Simulation summary

According to PBEsol+DMFT, Ni5Au3 (space group I-4m2) has an electronic heat capacity coefficient γ of 107.84 mJ/(mol K²).
According to PBEsol+DMFT, AlFeRuTa (110) (space group F-43m) (4.2 Å thick) has an electronic heat capacity coefficient γ of 23.548 mJ/(mol K²).
According to PBEsol+DMFT, FeGe2 (space group P42/mnm) has an electronic heat capacity coefficient γ of 0.582 mJ/(mol K²).
At the PBEsol+DMFT level, IrMn3 (space group P6_3/mmc) (under 2 GPa pressure) shows an electronic heat capacity coefficient γ of 19.288 mJ/(mol K²).